First-principles data

compound & space group & case & functional & remark & result \\
\hline
Ba$_2$Al$_2$O$_5$ (barium aluminum oxide) & Imma & electrons in the conduction band & r2SCAN + spin-orbit coupling & - & highest power factor over relaxation time (300 K) 2.8 ×10¹⁰ W/(m K² s); highest power factor over relaxation time (600 K) 7.5 ×10¹⁰ W/(m K² s); highest power factor over relaxation time (900 K) 13 ×10¹⁰ W/(m K² s) \\
Rb$_4$SnO$_4$ (rubidium tin oxide) & P$\bar{1}$ & hole carriers & r2SCAN + spin-orbit coupling & The holes are so heavy that they may hop rather than move in bands, which the calculation assumes & highest power factor over relaxation time (300 K) 5.2 ×10¹⁰ W/(m K² s); highest power factor over relaxation time (600 K) 4.9 ×10¹⁰ W/(m K² s) \\
AsGeSe & Pnna & electrons in the conduction band & HSE06 + spin-orbit coupling & - & highest power factor over relaxation time (300 K) 18 ×10¹⁰ W/(m K² s); highest power factor over relaxation time (600 K) 37 ×10¹⁰ W/(m K² s); highest power factor over relaxation time (900 K) 45 ×10¹⁰ W/(m K² s) \\
BiSe$_2$ (bismuth selenide) & C2/m & electrons in the conduction band & HSE06 + spin-orbit coupling & - & highest power factor over relaxation time (with a coefficient of at least 100 microvolt per K, 300 K) 2.9 ×10¹⁰ W/(m K² s) \\